Simulation summary

a-Ga<sub>0.56</sub>In<sub>0.34</sub>Sn<sub>0.1</sub>O<sub>1.55</sub> by r²SCAN (remark: a learned potential made the glass) -> static dielectric constant 14.177
a-Hf<sub>0.92</sub>La<sub>0.08</sub>O<sub>1.96</sub> by r²SCAN (remark: a learned potential made the glass) -> static dielectric constant 19.897
a-Si<sub>0.78</sub>K<sub>0.22</sub>O<sub>1.67</sub> by r²SCAN (remark: a learned potential made the glass) -> static dielectric constant 5.099
amorphous Hf61Y31Si8 oxynitride with 8% N by r²SCAN (remark: a learned potential made the glass) -> static dielectric constant 17.418
amorphous In57Ga21Zn13Hf9 oxide by r²SCAN (remark: a learned potential made the glass) -> static dielectric constant 16.1
a-Ga<sub>2</sub>O<sub>3</sub>-SnO<sub>2</sub>-ZnO-ZrO<sub>2</sub> (25 mol% ZnO, 20.2 mol% ZrO<sub>2</sub> and 19 mol% Ga<sub>2</sub>O<sub>3</sub>, balance SnO<sub>2</sub>) by r²SCAN (remark: a learned potential made the glass) -> static dielectric constant 14.357
a-Si<sub>0.56</sub>Al<sub>0.44</sub>O<sub>x</sub>N<sub>y</sub> (N/(N+O) = 0.09) by r²SCAN (remark: a learned potential made the glass) -> static dielectric constant 5.870
a-Si<sub>0.75</sub>Zr<sub>0.25</sub>O<sub>x</sub>N<sub>y</sub> (N/(N+O) = 0.56) by r²SCAN (remark: a learned potential made the glass) -> static dielectric constant 9.956
a-ZrO<sub>2</sub>-Nb<sub>2</sub>O<sub>5</sub> (27.4 mol% Nb<sub>2</sub>O<sub>5</sub>, balance ZrO<sub>2</sub>) by r²SCAN (remark: a learned potential made the glass) -> static dielectric constant 21.500
a-Sb<sub>0.4</sub>Se<sub>0.6</sub> by r²SCAN (remark: a learned potential made the glass) -> static dielectric constant 27.291
a-HfO<sub>2</sub>-Al<sub>2</sub>O<sub>3</sub>-BaO (17.4 mol% BaO and 16.3 mol% Al<sub>2</sub>O<sub>3</sub>, balance HfO<sub>2</sub>) by r²SCAN (remark: a learned potential made the glass) -> static dielectric constant 14.799
amorphous Ta<sub>2</sub>O<sub>5</sub>-doped TiO<sub>2</sub> (17 mol% Ta<sub>2</sub>O<sub>5</sub>) by r²SCAN (remark: a learned potential made the glass) -> static dielectric constant 27.322
a-SiO<sub>2</sub>-La<sub>2</sub>O<sub>3</sub>-ZrO<sub>2</sub> (25 mol% La<sub>2</sub>O<sub>3</sub> and 7.5 mol% ZrO<sub>2</sub>, balance SiO<sub>2</sub>) by r²SCAN (remark: a learned potential made the glass) -> static dielectric constant 13.0
a-SiO<sub>2</sub>-MgO (35 mol% MgO, balance SiO<sub>2</sub>) by r²SCAN (remark: a learned potential made the glass) -> static dielectric constant 5.983
amorphous La38Nb34Hf28 oxide by r²SCAN (remark: a learned potential made the glass) -> static dielectric constant 22.116
a-Si<sub>0.88</sub>La<sub>0.12</sub>O<sub>x</sub>N<sub>y</sub> (N/(N+O) = 0.75) by r²SCAN (remark: a learned potential made the glass) -> static dielectric constant 10.427
a-Ta<sub>2</sub>O<sub>5</sub>-ZrO<sub>2</sub>-TiO<sub>2</sub> (35.8 mol% TiO<sub>2</sub> and 23.5 mol% Ta<sub>2</sub>O<sub>5</sub>, balance ZrO<sub>2</sub>) by r²SCAN (remark: a learned potential made the glass) -> static dielectric constant 24.4
a-ZnO-GeO<sub>2</sub>-In<sub>2</sub>O<sub>3</sub> (32 mol% GeO<sub>2</sub> and 10.5 mol% In<sub>2</sub>O<sub>3</sub>, balance ZnO) by r²SCAN (remark: a learned potential made the glass) -> static dielectric constant 11.305
a-Ge<sub>23</sub>Sb<sub>18</sub>Se<sub>11</sub>Te<sub>48</sub> by r²SCAN (remark: a learned potential made the glass) -> static dielectric constant 31.0
a-Ti<sub>0.49</sub>Zr<sub>0.37</sub>Hf<sub>0.14</sub>O<sub>2</sub> by r²SCAN (remark: a learned potential made the glass) -> static dielectric constant 26.668
amorphous Zn52Si28W20 oxide by r²SCAN (remark: a learned potential made the glass) -> static dielectric constant 9.26
a-Ge<sub>31</sub>In<sub>18</sub>S<sub>41</sub>Te<sub>10</sub> by r²SCAN (remark: a learned potential made the glass) -> static dielectric constant 23.649
a-In<sub>0.72</sub>Sn<sub>0.28</sub>O<sub>1.64</sub> by r²SCAN (remark: a learned potential made the glass) -> static dielectric constant 15.150
a-Ge<sub>28</sub>In<sub>10</sub>S<sub>28</sub>Te<sub>34</sub> by r²SCAN (remark: a learned potential made the glass) -> static dielectric constant 18.492